## ZnTa2O6 [Imm2]
MACE-MPA-0 (machine-learned potential) results
unit cell volume (18 atoms): 224.4 Å³
volume per atom: 12.46 Å³